crystal; symmetry; functional; remark; result
LiFeAl10O17; R3m; PBE+U; -; unit cell volume (hexagonal axes, Z = 3) 979.6 Å³
Zr4PbCdC2; P-6m2; r2SCAN; -; "unit cell volume 148.3 Å³; number of formula units Z 1; volume per atom 18.54 Å³"
monoclinic tungsten trioxide; P21/c; r2SCAN; -; "unit cell volume (16 atoms) 212.5 Å³; volume per atom 13.28 Å³"
orthorhombic Fr2Mn2BrCl5; Amm2; PBEsol; not the ground state; "unit cell volume 583.6 Å³; number of formula units Z 2"
rutile vanadium dioxide; -; PBEsol; -; unit cell volume (6 atoms) 57.76 Å³
cubic Al12Ag3Au; Im-3m; PBE; -; "unit cell volume 539.1 Å³; number of formula units Z 2"
inverse spinel cadmium stannate; Imma; r2SCAN; -; "unit cell volume (28 atoms) 394.7 Å³; volume per atom 14.10 Å³"
orthorhombic KNiIrF6; Imma; r²SCAN+U; -; "unit cell volume 535.7 Å³; number of formula units Z 4"